With DFT (r2SCAN), we obtain for Ti2ON2 (P1) a calculated band gap of 1.26 eV.
With HSE12s, we obtain for MoV (Pm-3m) a calculated band gap of 0.00 eV.
With DFT (r2SCAN), we obtain for Bi2Mg6AsN (Fm-3m) an energy above hull of 65 meV/atom, a cohesive energy of 2.79 eV/atom, a density of 5.27 g/cm³ and a formation energy with spin-orbit coupling of -0.526 eV/atom.
Calculations on TiNi4Cu5 (P4/mmm) (on the lattice of TiNi4Al5) with DFT-PBEsol yield a mean distance to the nearest neighbour of 2.515 Å and a mean distance from the Cu site to its first shell of neighbours of 2.491 Å.
With DFT (r2SCAN), we obtain for SmCoIn5 (P4/mmm) a permittivity at 633 nm (ε1) of 8.0 and a permittivity at 633 nm (ε2) of 35.
Calculations on GaSb/Al0.25Ga0.75As0.25Sb0.75 on InAs(001) with HSE06 + spin-orbit coupling yield an electron barrier from the first layer into the second of -0.074 eV, a hole barrier from the first layer into the second of 0.193 eV, a calculated first layer's gap of 0.610 eV and a calculated second layer's gap of 0.729 eV.
With DD-RSH-CAM, we obtain for interstitial H in Al2TeSe2 (I41md) a transition level above valence band (+1/-1) of 1.74 eV and a transition level below conduction band (+1/-1) of 2.05 eV.
Calculations on Ir2Co13 (P-1) with DFT (r2SCAN) yield a largest atomic moment of 2.02 μB, a magnetisation of 1.78 T, a size of the spin polarisation at Fermi level of 60 % and a lead of parallel spins over the best other order of 55 meV per magnetic atom.
With hybrid DFT (HSE06), we obtain for Hf substituting for Zr next to a Zr vacancy (Hf_Zr–V_Zr) in monoclinic zirconium(IV) oxide (P21/c) (remark: the host may rearrange around Hf_Zr–v_Zr(-1); Hf_Zr–v_Zr can rearrange into a lower defect) a metastable transition level above valence band (-1/-2) of 2.11 eV and a metastable transition level below conduction band (-1/-2) of 3.10 eV.
Calculations on Ga2BP3 (Cmc21) with hybrid DFT (HSE06) yield a calculated smallest direct gap of 2.283 eV.
With DFT (r2SCAN), we obtain for La substituting for Ca next to a Ca vacancy (La_Ca–V_Ca) in calcium difluoride (Fm-3m) (remark: the host may rearrange around La_Ca–v_Ca(+2); a lower state of La_Ca–v_Ca(+2) may be missing; the host may rearrange around v_Ca(+1); a lower state of v_Ca(+1) may be missing) a binding energy (positive if they attract) (La_Ca(+1) + v_Ca(+1) → La_Ca–v_Ca(+2)) of -0.04 eV.
With hybrid DFT (HSE06), we obtain for AgIrCu2 (Pmmm) a density of states within about 0.2 eV of the Fermi level of 0.567 states/eV per atom and a mean Fermi velocity of 5.365 10⁵ m/s.
With DD-RSH-CAM, we obtain for K2Mg2Be3F12 (P213) a calculated excess of the least direct gap over the band gap by DD-RSH-CAM of 0.02 eV.
With hybrid DFT (HSE06), we obtain for the (100) surface of ScGa (Cmcm) (4.0 Å film) a density of states within about 0.2 eV of the Fermi level of 1.181 states/eV per atom.
With r²SCAN+rVV10, we obtain for C15H30O4 (P1) a calculated band gap of 5.69 eV.
With DFT (r2SCAN), we obtain for Ga2IrRh (P4/mmm) a mean Bader basin volume (Rh) of 16.1 Å³, a mean Bader basin volume (Ir) of 18.1 Å³ and a mean Bader basin volume (Ga) of 10.3 Å³.
With DFT (r2SCAN), we obtain for RuKRbO4 (P21/m) a mean electron mass of 27.00 m_e.
With hybrid DFT (HSE06), we obtain for Pd2CaSiP (I4mm) (uniaxially strained by +1% along [100]) a density of states within about 0.2 eV of the Fermi level of 0.306 states/eV per atom.
Calculations on RhLi4H4 (I4/m) with DFT (r2SCAN) yield a nearest neighbours (Rh–H) of 1.70 Å and a nearest neighbours (Li–H) of 1.94 Å.
Calculations on orthorhombic diantimony triselenide (uniaxially strained by -2% along [001]) with EV93 yield a calculated band gap of 1.04 eV. In experiments on unstrained Sb2Se3 (Pnma), the band gap is 1.2 eV (300 K).
With DFT (r2SCAN), we obtain for TlSeS (P21/c) a lowest optical phonon at the zone centre (negative if imaginary) of 27.52 cm⁻¹, a mean electronic relative permittivity of 8.901 and a long-wavelength refractive index (mean over directions) of 2.983.
Calculations on BiCa2SrN (P4/mmm) with r²SCAN+rVV10 yield an electrons per atom (filled shells, Bi 6s) of 1.8, a band centre from the valence band top (filled shells, Bi 6s) of -10.47 eV, an electrons per atom (filled shells, Bi 6p) of 4.9, a band centre from the valence band top (filled shells, Bi 6p) of -1.97 eV, an electrons per atom (filled shells, N 2p) of 4.9 and a band centre from the valence band top (filled shells, N 2p) of -1.59 eV.
With DFT (r2SCAN), we obtain for Sc6Ni2N (P21/c) a net moment of 0.00 μB/atom.
Calculations on Au2RhNi (P4mm) with r²SCAN + spin-orbit coupling yield a magnetic anisotropy constant of 1.12 MJ/m³, a magnetic anisotropy energy of 0.21 meV per magnetic atom, a magnetic anisotropy field of 8.0 T, a magnetic hardness parameter of 3.38, a bound on the energy product of 25 kJ/m³ and a spin magnetisation of 0.35 T.